Crystal & Space group & Theory & Result \\
\hline
Ag$_3$GaAl$_3$ & P6$_3$/m, hexagonal & DFT-r2SCAN & field gradient Vzz (Ag) 1.67 ×10²¹ V/m²; field gradient's asymmetry (Ag) 0.34; field gradient Vzz (Ga) 3.23 ×10²¹ V/m²; field gradient's asymmetry (Ga) 0.00; quadrupole coupling size (Ga) 13.4 MHz; highest NQR line (Ga) 6.68 MHz \\
Ba8Si & I4/mmm & DFT-r2SCAN & field gradient Vzz (Si) -4.32 ×10²¹ V/m²; field gradient's asymmetry (Si) 0.00 \\
La$_{10}$MgGa$_9$O$_{30}$ & P$\bar{1}$, triclinic & DFT-r2SCAN & field gradient Vzz (Mg) 0.37 ×10²¹ V/m²; field gradient's asymmetry (Mg) 0.11; quadrupole coupling size (Mg) 1.76 MHz; highest NQR line (Mg) 0.526 MHz \\
Hf$_2$ZnGe$_4$ & Cmcm, orthorhombic & DFT-r2SCAN & field gradient Vzz (Zn) 0.08 ×10²¹ V/m²; field gradient's asymmetry (Zn) 0.08; quadrupole coupling size (Zn) 0.221 MHz; highest NQR line (Zn) 0.066 MHz \\
Ca$_4$RhSn$_8$ & Pmm2, orthorhombic & DFT-r2SCAN & field gradient Vzz (Rh) -3.44 ×10²¹ V/m²; field gradient's asymmetry (Rh) 0.26 \\
La$_2$Ir$_2$Si$_2$C & C2/m, monoclinic & DFT-r2SCAN & field gradient Vzz (La) 7.28 ×10²¹ V/m²; field gradient's asymmetry (La) 0.20; quadrupole coupling size (La) 36.3 MHz; highest NQR line (La) 7.74 MHz; field gradient Vzz (Si) 4.01 ×10²¹ V/m²; field gradient's asymmetry (Si) 0.50 \\
Ni$_2$AuGe$_4$ & R$\bar{3}$m, rhombohedral & DFT-r2SCAN & field gradient Vzz (Ni) 0.64 ×10²¹ V/m²; field gradient's asymmetry (Ni) 0.00; quadrupole coupling size (Ni) 2.50 MHz; highest NQR line (Ni) 1.25 MHz \\
CrRh$_2$O$_6$ & P4$_2$/mnm, tetragonal & DFT-r2SCAN & field gradient Vzz (Cr) -5.27 ×10²¹ V/m²; field gradient's asymmetry (Cr) 0.25; quadrupole coupling size (Cr) 19.1 MHz; highest NQR line (Cr) 9.66 MHz; field gradient Vzz (Rh) -7.06 ×10²¹ V/m²; field gradient's asymmetry (Rh) 0.36 \\
Y2Ru4IrB4 & Fmmm & DFT-r2SCAN & field gradient Vzz (Y) -9.35 ×10²¹ V/m²; field gradient's asymmetry (Y) 0.47; field gradient Vzz (B) 1.05 ×10²¹ V/m²; quadrupole coupling size (B) 1.03 MHz; highest NQR line (B) 0.531 MHz \\
AsTe$_5$ & Cmmm, orthorhombic & r2SCAN+rVV10 & field gradient Vzz (As) -6.23 ×10²¹ V/m²; field gradient's asymmetry (As) 0.17; quadrupole coupling size (As) 46.8 MHz; highest NQR line (As) 23.5 MHz \\
Zr6CBr12 & R-3 & r2SCAN+rVV10 & field gradient Vzz (Zr) 2.15 ×10²¹ V/m²; field gradient's asymmetry (Zr) 0.45; quadrupole coupling size (Zr) 9.16 MHz; highest NQR line (Zr) 2.65 MHz; field gradient Vzz (C) -0.016 ×10²¹ V/m²; field gradient's asymmetry (C) 0.00 \\
Ca$_2$Ir$_2$Si & C2/c, monoclinic & DFT-r2SCAN & field gradient Vzz (Ca) 4.89 ×10²¹ V/m²; field gradient's asymmetry (Ca) 0.84; quadrupole coupling size (Ca) 4.83 MHz; highest NQR line (Ca) 0.956 MHz; field gradient Vzz (Si) -4.65 ×10²¹ V/m²; field gradient's asymmetry (Si) 0.58 \\